Q: What does PET-OMAD-S (machine-learned potential) give for ordered In0.25Al0.75As (space group Pm)?
A: The lowest optical phonon frequency at Γ (imaginary shown as negative) is 43.98 cm-1, the average linear thermal expansion coefficient at room temperature is 5.179 10⁻⁶/K, the Grüneisen γ(300 K) is 0.634, the heat capacity Cp at room temperature is 45.36 J/(mol K) and the standard entropy at 298.15 K is 61.62 J/(mol K).

Q: What does r²SCAN give for ScMgPtCu (space group F-43m)?
A: The energy above the ground-state hull is 25 meV atom⁻¹, the atomization energy per atom is 4.54 eV atom⁻¹, the density of states at the Fermi energy is 0.53 per eV per atom, the Sommerfeld constant without mass enhancement is 4.96 mJ/(mol K²), the crystal density is 8.34 g/cc and the ΔEf with SOC is -0.697 eV atom⁻¹.

Q: What does r²SCAN give for Ni2CuAl (space group P4/mmm)?
A: The lowest optical phonon frequency at Γ (imaginary shown as negative) is 182.1 cm-1, the average linear thermal expansion coefficient at room temperature is 11.07 10⁻⁶/K, the Grüneisen γ(300 K) is 1.842, the heat capacity Cp at room temperature is 92.64 J/(mol K) and the standard entropy at 298.15 K is 105.32 J/(mol K).

Q: What does r²SCAN+rVV10 give for WTeSe (space group P-6m2)?
A: The 50 K vibrational entropy is 10.8 J/(mol K), the 100 K vibrational entropy is 34.2 J/(mol K), the 200 K vibrational entropy is 74.4 J/(mol K), the 298 K vibrational entropy is 101.7 J/(mol K), the 600 K vibrational entropy is 152.4 J/(mol K) and the 1000 K vibrational entropy is 190.2 J/(mol K).

Q: What does r²SCAN give for Al6Ge5 (space group R-3c)?
A: The mean atomic volume Vat (T = 300 K) is 20.29 Å^3/atom, the mass density at room temperature is 3.91 g/cc, the bulk modulus without zero-point or thermal effects is 74 GPa, the K(T = 0 K) is 72 GPa, the K(T = 300 K) is 71 GPa and the Cp at room temperature is 252 J/(mol K).

Task: estimate the PBEsol+DMFT result for D022 TiAl3.
Answer: coefficient of the T-linear term in the electronic heat capacity 4.436 mJ/(mol K²)

Task: estimate the PBEsol+DMFT at 600 K with a fixed double counting result for ZrFeSi (space group P4/nmm) (double counting: fixed, bands: pbesol, kelvin: 600).
Answer: proportion of states on the magnetic ions at the poorer edge of the DMFT band gap, defined as 0 if the gap is absent or set by a broad band 0.00 % and electronic heat capacity coefficient by DMFT 51.6 mJ/(mol K²)

Task: estimate the r²SCAN result for GdCuAl3 (space group I4mm).
Answer: energy above the ground-state hull 0.0 meV atom⁻¹, atomization energy per atom 4.22 eV atom⁻¹, density of states at the Fermi energy 0.24 per eV per atom, Sommerfeld constant without mass enhancement 2.85 mJ/(mol K²) and crystal density 5.49 g/cc